* cubic Nb2MoPt in Fm-3m: GGA-PBEsol volume of the unit cell 261.3 Å³, number of atoms in the cell 16, volume per atom 16.33 Å³
* tetragonal SrZn3Al in I4mm: PET-OMat-S (machine-learned potential) conventional cell volume (10 atoms) 211.7 Å³, volume per atom 21.17 Å³
* TaNb5N6 in P-62m: r²SCAN unit cell volume (Z = 1) 127.8 Å³
* trigonal TiTaCN in P3m1: r²SCAN conventional cell volume (4 atoms) 41.51 Å³
* tetragonal La2Pd3GeSi4 in P-4m2: r²SCAN volume of the conventional unit cell 185.5 Å³, number of formula units Z 1
* Ba2GdWO6 in Fm-3m: r²SCAN conventional cell volume (Z = 4) 606.8 Å³, volume per atom 15.17 Å³
* cubic ordered InP0.75As0.25 in P-43m: r²SCAN volume of the conventional unit cell 211.2 Å³, number of atoms in the cell 8
* cubic NbFeSb in F-43m: GGA-PBE conventional cell volume (12 atoms) 210.9 Å³
* trigonal Pb2Zn2S3Se in P3m1: GGA-PBEsol volume of the conventional unit cell 211.6 Å³, number of formula units Z 1
* Sr4Sn3VO12 in P21/c: r²SCAN+U volume of the conventional unit cell (40 atoms) 512.8 Å³
* monoclinic BiSb3O8 in C2: MACE-MPA-0 (machine-learned potential) volume of the unit cell (Z = 2) 330.3 Å³, volume per atom 13.76 Å³
* orthorhombic LiSiNO in Pca21: MACE-MPA-0 (machine-learned potential) unit cell volume (Z = 4) 162.0 Å³
* monoclinic BaPd3Si5 in P21/m: r²SCAN unit cell volume 348.5 Å³, number of formula units Z 2
* CaCu5-type LaNi5 in P6/mmm: GGA-PBEsol unit cell volume (Z = 1) 81.95 Å³
* hexagonal LuFeO3 in P63cm: r²SCAN+U volume of the unit cell 361.2 Å³, number of formula units Z 6
* tetragonal TaNbRu2 in P4/mmm: PET-OMAD-S (machine-learned potential) cell volume 62.23 Å³, number of formula units Z 1